First-principles data

V2CoBaAgNaO8 in P3m1 by PET-OMat-S (machine-learned potential) -> lowest optical phonon at the zone centre (negative if imaginary) -109.4 cm⁻¹
SeCl4 in C2/c by DFT-r2SCAN -> formation energy -0.4 eV/atom [experiment: formation enthalpy = -188.3 kJ/mol (298 K)]
inverse spinel SnZn2O4 in P4_122, at 600 kelvin by DFT-r2SCAN -> lattice thermal conductivity (a) 4.6 W/(m K), lattice thermal conductivity (b) 4.6 W/(m K), lattice thermal conductivity (c) 4.9 W/(m K)
yttrium palladium germanide (Y2PdGe) in Amm2 by DFT-r2SCAN -> volume 23 Å³/atom
Tm2O2S in P-3m1, electrons by DFT-HSE06 -> Seebeck coefficient at 300 K (doping 1e+18 per cm³) -519 μV/K, Seebeck coefficient at 300 K (doping 1e+19 per cm³) -323 μV/K, Seebeck coefficient at 300 K (doping 1e+20 per cm³) -144 μV/K, Seebeck coefficient at 300 K (doping 1e+21 per cm³) -39 μV/K
C10H8F2O2 in P1 by r²SCAN+rVV10 -> nearest neighbours (C–H) 1.08 Å, nearest neighbours (C–F) 1.35 Å, nearest neighbours (C–O) 1.35 Å, nearest neighbours (C–C) 1.38 Å
Ba2CaB2O6 in C2/m, V_{Ba} defect by r²SCAN with HSE06 band edges (remark: further charges may be stable) -> transition level above valence band (-1/-2) 1.68 eV, transition level below conduction band (-1/-2) 4.22 eV
SnF4 in I4/mmm, Ni on Sn's site by r²SCAN+rVV10 with HSE06 band edges -> transition level above valence band (0/-1) 2.23 eV, transition level below conduction band (0/-1) 3.44 eV, transition level above valence band (-1/-2) 4.90 eV
magnesium rhodium nickel carbide (MgRh2NiC) in P4/mmm, -2.4% biaxial strain in (110), no Poisson relaxation by MACE-MPA-0 (machine-learned potential) -> energy relative to the unstrained cell 18.14 meV/atom, mean in-plane stress, positive in tension -10.35 GPa
Pmc21 AlGaN2(010) [wurtzite (10-10)] on R-3c GaF3(01-12) by r²SCAN+rVV10 -> work of separation 1.04 J/m², shortest distance across 1.90 Å, interface dipole -2.77 eV
Lu2O3 in R-3c, electrons by HSE06+SOC -> Seebeck coefficient at 300 K (doping 1e+18 per cm³) -375 μV/K, Seebeck coefficient at 300 K (doping 1e+19 per cm³) -187 μV/K, Seebeck coefficient at 300 K (doping 1e+20 per cm³) -56 μV/K
NdLuSc2O6 in Pmc21, (100) surface by DFT-r2SCAN (remark: 4f levels left out) -> surface ionization energy 5.3 eV
L12 TiPt3 in Pm-3m by DFT-r2SCAN -> formation energy -0.9 eV/atom
Pb7S2Se2Te3 in C2/m by PET-OMAD-S (machine-learned potential) -> shear modulus (Hill average) 23.78 GPa, Young's modulus (Hill average) 60.68 GPa, Poisson's ratio (Hill average) 0.276, longitudinal speed of sound in a polycrystal 3.061 km/s, transverse speed of sound in a polycrystal 1.702 km/s, elastic Debye temperature 182.2 K
intermetallic Co2Al3 in I4/mmm by DFT-PBEsol -> lattice constant a 2.929 Å, lattice constant c 14.11 Å, density 5.454 g/cm³, mean distance to the nearest neighbour 2.433 Å, shortest distance from Al to its first shell of neighbours 2.412 Å, longest distance from Al to its first shell of neighbours 2.963 Å
Ta2Be3Al in P63/mmc by DFT-r2SCAN -> reflectance (450 nm) 53 %, reflectance (550 nm) 51 %, reflectance (633 nm) 53 %, reflectance (650 nm) 53 %
intermetallic NbPd8Cu2 in C2/m by DFT-r2SCAN -> reflectance (450 nm) 63 %, reflectance (550 nm) 66 %, reflectance (633 nm) 69 %, reflectance (650 nm) 69 %
hafnium zirconium oxide (Hf7ZrO16) in P-1, self-trapped hole polaron by DFT-r2SCAN -> trapping energy 0.40 eV, level above valence band 1.36 eV, distortion energy 0.96 eV
zirconium arsenide (Zr2As) in P-62m by DFT-r2SCAN -> states at the Fermi level 0.73 per eV per atom
Cr2FeRh9 in P4/mmm by DFT-r2SCAN -> mean Bader charge (Cr) 1.03 e, mean Bader charge (Fe) 0.77 e, mean Bader charge (Rh) -0.31 e
barium actinium neptunium oxide (Ba2AcNpO6) in P2_1/c by DFT-r2SCAN -> magnetic moment 0.0 μB/atom
Mg3InN in Pm-3m, (310) surface by DFT-r2SCAN -> surface energy 1.0 J/m2
intermetallic LaMgCoGa2 in P4/mmm by DFT-r2SCAN -> interband ε2 (0.5 eV) 23, interband ε2 (0.75 eV) 32, interband ε2 (1 eV) 27, interband ε2 (1.25 eV) 26, interband ε2 (1.5 eV) 19, interband ε2 (2 eV) 20
BaCu2Se2 in I4/mmm by DFT-r2SCAN -> shear modulus 22 GPa, Young's modulus 60 GPa